Calculated properties

compound, space group, theory, remark, result
Ti₂HgI₂Br₂, C2/m, DFT (PBEsol), -, unit cell volume 404.1 Å³; number of formula units Z 2; volume per atom 28.86 Å³
SrH₄O₃, Pmc2₁, MACE-MPA-0+D3(BJ) (machine-learned potential), -, volume of the unit cell (16 atoms) 151.5 Å³
Nb₃Co₃Sb₄, I4̄3d, r²SCAN+rVV10, -, unit cell volume (40 atoms) 686.0 Å³
NaCuH₂O₂, Pccm, DFT (r2SCAN), doubtful: it relaxed to a cell whose proportions differ from the given one's by over 8%, cell volume V (Z = 2) 107.5 Å³
indium phosphide, -, vdW-DF-C09, -, volume of the unit cell (8 atoms) 207.7 Å³
TiCo, Pm3̄m, DFT (PBEsol), -, unit-cell volume 25.41 Å³; number of atoms in the cell 2
AsSe2, C2/m, r²SCAN+D3(BJ), -, volume of the conventional unit cell 306.0 Å³; number of atoms in the cell 12; volume per atom 25.50 Å³
WCrO6, Fm-3m, DFT (PBE), doubtful, volume of the conventional unit cell 413.9 Å³; number of formula units Z 4; volume per atom 12.94 Å³
Sr₂ZnCd₃Pb₂Si₂, C2, DFT (PBEsol), -, unit cell volume 494.8 Å³; number of formula units Z 2
CsBa₂LaPt₂Zn₂C₁₂, P3̄m1, DFT (r2SCAN), -, cell volume V (20 atoms) 325.0 Å³
GaAl3N3P, Amm2, DFT (PBEsol), -, unit-cell volume 204.0 Å³; number of formula units Z 2; volume per atom 12.75 Å³
HgYOSe, C2, MACE-MPA-0 (machine-learned potential), doubtful, cell volume V 369.6 Å³; number of atoms in the cell 16
KScZr₂O₆, Pmm2, DFT (PBEsol), -, unit cell volume 141.6 Å³; number of atoms in the cell 10
Ba₂CuAgAs₂, P6̄m2, r²SCAN+rVV10, -, volume of the conventional unit cell (6 atoms) 156.8 Å³
HfTi3Si4, Pm, DFT (LDA), -, volume of the conventional unit cell 118.4 Å³; number of atoms in the cell 8
Hf₂SnGeO₈, Cmm2, DFT (r2SCAN), -, unit cell volume 278.7 Å³; number of formula units Z 2
GaAlSe3, C2/m, SevenNet-0 (machine-learned potential), -, unit cell volume (20 atoms) 461.5 Å³; volume per atom 23.07 Å³
MgPd6Al, P4/mmm, PET-OMAD-S (machine-learned potential), -, unit cell volume 116.6 Å³; number of atoms in the cell 8
YZrB₄, P6/mmm, DFT (r2SCAN), -, unit cell volume (Z = 1) 66.84 Å³; volume per atom 11.14 Å³
bismuth sulfobromide, C2/m, r²SCAN+rVV10, -, cell volume 336.2 Å³; number of atoms in the cell 12
lanthanum lutetium oxide, P3m1, DFT (PBE), -, cell volume V (Z = 1) 73.57 Å³
AgZn₁₆Sn₁₅As₂₄N₈, P1, DFT (r2SCAN), -, volume of the conventional unit cell (Z = 1) 1380 Å³; volume per atom 21.57 Å³
MgZrPd₂, Fm3̄m, DFT (LDA), -, conventional cell volume 264.7 Å³; number of formula units Z 4
NaGeSb, P3m1, PET-MAD-S 1.6+D3(BJ) (machine-learned potential), -, cell volume V 79.94 Å³; number of formula units Z 1